Simulation summary

SnTi3 (space group Pm-3n, cubic) by mBEEF → volume of the unit cell (8 atoms) 140.6 Å³
Al3Ca2Pt (space group R-3m, rhombohedral) by DFT-r2SCAN → conventional cell volume (hexagonal axes) 354.6 Å³, number of atoms in the cell 18, volume per atom 19.70 Å³
Nb5Si3 (space group I4/mcm, tetragonal) by DFT-PBEsol → volume of the unit cell 506.2 Å³, number of atoms in the cell 32
CrF10In2Rb (space group Pmma, orthorhombic) by PBE+U → unit cell volume (28 atoms) 419.4 Å³, volume per atom 14.98 Å³
ReS2Se2V (space group P-6m2, hexagonal) by rev-vdW-DF2 → cell volume V (Z = 1) 113.5 Å³
CuLuO3 (space group Ama2, orthorhombic) by r2SCAN+U → volume of the conventional unit cell 231.6 Å³, number of formula units Z 4
BiCuTe2 (space group P3m1, trigonal) by r2SCAN+rVV10 → volume of the unit cell 116.4 Å³, number of atoms in the cell 4
Al2As4In3Sb (space group R3m, rhombohedral) by vdW-DF2 → unit cell volume (hexagonal axes) 920.8 Å³, number of formula units Z 3, volume per atom 30.69 Å³
AsBrCl2 (space group P1, triclinic) by r2SCAN+D3(BJ) → volume of the unit cell 128.5 Å³, number of atoms in the cell 4
B3NTa3 (space group Cmcm, orthorhombic) by DFT-r2SCAN → unit-cell volume 283.4 Å³, number of atoms in the cell 28
C16H16O4S (space group P-1) by r2SCAN+rVV10 → unit-cell volume 671.9 Å³, number of atoms in the cell 74
Cs3CuSi4 (space group Pmmn, orthorhombic) by DFT-HSE06 → volume of the unit cell 553.4 Å³, number of atoms in the cell 16
Ga2LiSc2 (space group P4/mbm, tetragonal) by DFT-r2SCAN → unit cell volume 192.4 Å³, number of formula units Z 2
Fe2TiCl8 (space group C2/m) by r2SCAN+U+rVV10 → cell volume 551.1 Å³, number of formula units Z 2, volume per atom 25.05 Å³
InRh7 (space group Fm-3m, cubic) by DFT-HSE06 → unit cell volume (32 atoms) 452.4 Å³
PbSiSn2 (space group R3m, rhombohedral) by DFT-r2SCAN → unit-cell volume (hexagonal axes) 392.2 Å³, number of atoms in the cell 12, volume per atom 32.68 Å³